Simulation summary

Q: What does PBEsol+DMFT give for δ′-niobium nitride (NbN) in No. 194 (pressure: 1.5 GPa)?
A: The Sommerfeld parameter γ is 1.526 mJ/(mol K²).
When NbN (phase not stated) at ambient pressure is measured, the Sommerfeld coefficient is 2.6 mJ/(mol K²) (low-temperature specific heat).

Task: estimate the r2SCAN+rVV10 result for HfCaSb2 in No. 160.
Answer: hull distance 60 meV per atom, atomisation energy per atom 4.47 eV/atom, electronic density of states at the Fermi level N(EF) 0.23 per eV per atom, unenhanced Sommerfeld coefficient γ 2.16 mJ/(mol K²), ρ 6.85 g cm⁻³ and energy of formation including the spin-orbit interaction -0.854 eV/atom